{"formula": "Sc₃ZrO₆", "sg": "P2₁/m", "xc": "r2SCAN", "formation energy from the elements [eV per atom]": -3.67}
{"formula": "Ni₃B", "sg": "Pnma", "case": "Cu in dilute solid solution", "xc": "r2SCAN", "remark": "it replaces Ni; with a chemical potential of -0.1 eV for the replaced atom", "enthalpy of dissolution of the solute from its elemental form [eV]": 0.18}
{"formula": "Na₃Sn₂ClF₆", "sg": "R-3c", "case": "missing F atom", "xc": "r²SCAN with HSE06 band edges", "zero-phonon line (ZPL) for hole capture at q = 0 [eV]": 2.47, "Franck-Condon shift dFC for capture of a hole by a center of charge 0 [eV]": 1.20, "mean phonon energy ħω for hole capture at q = 0 [meV]": 36, "lower bound on the electron–phonon coupling strength (Huang–Rhys S) for hole capture at defect charge 0": 33.6, "classical hole capture barrier (q = 0) [eV]": 0.34, "emission peak energy for radiative hole capture in charge state 0 [eV]": 1.27}
{"formula": "WAl₅", "sg": "P6₃22", "xc": "r2SCAN", "bulk elastic modulus [GPa]": 140}
{"formula": "RbBa₂MnCl₈", "sg": "P-1", "xc": "r²SCAN+U+rVV10", "Cl 3p orbital occupancy per atom": 5.7, "normalized first moment of the occupied Cl 3p projected density of states about the VBM [eV]": -1.72}
{"formula": "tetragonal ZnSiAs₂(110) with a tetragonal AlInP₂(100) [zincblende (110)] overlayer", "xc": "r²SCAN+rVV10 with HSE06 band edges", "remark": "not checked against measurements", "hole barrier from the film into the substrate [eV]": -0.54, "electron barrier from the substrate into the film [eV]": -0.04}
{"formula": "triclinic SmBO₃", "xc": "GW (G0W0 from r²SCAN)", "remark": "4f levels left out", "calculated Eg [eV]": 8.03}
{"formula": "paraelectric hexagonal YGaO₃", "case": "valence-band holes", "xc": "r²SCAN + SOC", "thermopower at 600 K for a doping level of 1e+18 cm⁻³ [uV/K]": 723, "thermopower at 600 K for a doping level of 1e+19 cm⁻³ [uV/K]": 525, "thermopower at 600 K for a doping level of 1e+20 cm⁻³ [uV/K]": 332, "thermopower at 600 K for a doping level of 1e+21 cm⁻³ [uV/K]": 173}
{"formula": "layered LiRhO₂", "sg": "R-3m", "case": "valence-band holes", "xc": "r²SCAN + SOC", "maximum PF/τ at 300 K [×10¹⁰ W/(m K² s)]": 30, "maximum PF/τ at 600 K [×10¹⁰ W/(m K² s)]": 37, "maximum PF/τ at 900 K [×10¹⁰ W/(m K² s)]": 35}
{"formula": "Fe₇Co₄Ga", "sg": "P-1", "xc": "r²SCAN+DMFT at 600 K with a fixed double counting", "magnetic-ion share of the DMFT DOS at the gap edge where that share is smaller (0 if gapless or if a wide band sets the gap) [%]": 0.00, "mean long-time local moment on iron in dynamical mean-field theory [μ_B]": 1.98}
{"formula": "SmCuPCl", "sg": "R-3m", "xc": "r²SCAN+rVV10", "volume [Å^3/atom]": 21.2}
{"formula": "ScNb₅Mo₆", "sg": "Immm", "xc": "r2SCAN", "electric field gradient (EFG) Vzz at scandium nuclei [×10²¹ V/m²]": 0.42, "EFG asymmetry parameter η at the Sc site": 0.66, "modulus of the scandium nuclear quadrupole coupling e²Qq/h [MHz]": 2.24, "frequency of the uppermost Sc NQR line [MHz]": 0.457}
{"formula": "La₂Pd₃InGe₄", "sg": "P-4m2", "xc": "r2SCAN", "reflectance at 450 nm [%]": 49, "reflectance at 550 nm [%]": 52, "reflectance at 633 nm [%]": 48, "reflectance at 650 nm [%]": 47}
{"formula": "Co₃NiCu₂", "sg": "P4mm", "case": "+1% equibiaxial strain in (001), other strain components zero", "xc": "r2SCAN", "mean density of states in a window of roughly ±0.2 eV centred on EF [states/eV per atom]": 0.650, "spin polarization near the Fermi level [%]": -58.44, "largest atomic spin magnetic moment [μ_B]": 1.953, "E(ε) − E(0) [meV per atom]": 2.691, "avg. in-plane stress (+ = tension) [GPa]": 4.028}
{"formula": "LaRhAl₄Si₂", "sg": "P4/mmm", "xc": "r2SCAN", "electric field gradient (EFG) Vzz at lanthanum nuclei [×10²¹ V/m²]": 4.98, "EFG asymmetry parameter η at the La site": 0.00, "modulus of the lanthanum nuclear quadrupole coupling e²Qq/h [MHz]": 24.8, "frequency of the uppermost La NQR line [MHz]": 5.31, "electric field gradient (EFG) Vzz at rhodium nuclei [×10²¹ V/m²]": 1.81, "EFG asymmetry parameter η at the Rh site": 0.00}
{"formula": "SnNBr", "sg": "P4/nmm", "xc": "HSE06", "calculated Eg [eV]": 0.00}